According to r2SCAN, Cd2Zn2S3Se [No. 156] has a unit-cell volume of 185.9 Å³ and a number of formula units Z of 1.

According to revPBE, Ag5IO6 [No. 167] has a unit-cell volume (hexagonal axes) of 1071 Å³ and a number of formula units Z of 6.

According to r2SCAN, MoAlB MAB phase [Cmcm] has a unit-cell volume of 138.6 Å³ and a number of atoms in the cell of 12.

According to PBE, TaCu2Al [P4mm] has a unit-cell volume of 56.94 Å³ and a number of formula units Z of 1.

According to SevenNet-l3i5 (machine-learned potential), Hf2NbZr3C3N3 [No. 157] has a unit-cell volume (Z = 1) of 148.2 Å³ and a volume per atom of 12.35 Å³.

At the HSEsol level, CsPbTaO4 (cesium lead tantalum oxide) [No. 62] shows a unit-cell volume of 560.0 Å³ and a number of formula units Z of 4.

At the HSE06 level, BaNiZnCl6 (barium nickel zinc chloride) [No. 149] shows a unit-cell volume (Z = 1) of 237.0 Å³.

According to PET-OMat-S (machine-learned potential), Sn3GeSe4 [R3m] has a unit-cell volume (hexagonal axes) of 658.4 Å³ and a number of atoms in the cell of 24.

According to HISS, Al4AsBi3 [Pmm2] has a unit-cell volume (8 atoms) of 232.4 Å³.

At the r2SCAN level, Li2PtP (lithium platinum phosphide) [No. 166] shows a unit-cell volume (hexagonal axes) of 709.4 Å³ and a number of formula units Z of 12.

According to r2SCAN, Ra3GaN3 (radium gallium nitride) [No. 176] has a unit-cell volume of 353.4 Å³ and a number of formula units Z of 2.

According to r²SCAN+rVV10, Rb2Y2HfS6 [C2/m] has a unit-cell volume of 611.6 Å³ and a number of atoms in the cell of 22.

At the PBEsol level, Ba3ZnS4 [R-3c] shows a unit-cell volume (hexagonal axes) of 1343 Å³ and a number of atoms in the cell of 48.

According to vdW-DF-cx, MgSnI4 (magnesium tin iodide) [No. 12] has a unit-cell volume (Z = 2) of 449.0 Å³.

According to PBE, EuHfO3 (europium hafnium oxide) [No. 167] has a unit-cell volume (hexagonal axes) of 416.1 Å³, a number of atoms in the cell of 30 and a volume per atom of 13.87 Å³.

According to WC, Mo2AsP [No. 26] has a unit-cell volume of 121.3 Å³, a number of formula units Z of 2 and a volume per atom of 15.16 Å³.

According to PBE0, matlockite-type BaIF [No. 129] has a unit-cell volume (Z = 2) of 177.5 Å³.

At the r2SCAN level, intermetallic TaMnCo2 [No. 225] shows a unit-cell volume (Z = 4) of 210.2 Å³.

According to r2SCAN, CaV2O5 (calcium vanadium oxide) [No. 59] (remark: not the ground state) has a unit-cell volume (16 atoms) of 200.6 Å³ and a volume per atom of 12.54 Å³.

According to r2SCAN, intermetallic GdPdIn [No. 189] has a unit-cell volume (9 atoms) of 199.8 Å³.

According to PBEsol, beta-quartz SiO2 has a unit-cell volume of 124.2 Å³ and a number of formula units Z of 3.

At the RPBE level, Al2BP3 [No. 119] shows a unit-cell volume of 215.1 Å³, a number of atoms in the cell of 12 and a volume per atom of 17.93 Å³.

At the r²SCAN+SOC level, SrZnSi (strontium zinc silicide) [No. 194] shows a unit-cell volume (Z = 2) of 143.0 Å³.

According to PBEsol, RbHgBiF6 (rubidium mercury bismuth fluoride) [No. 149] has a unit-cell volume of 190.8 Å³ and a number of atoms in the cell of 9.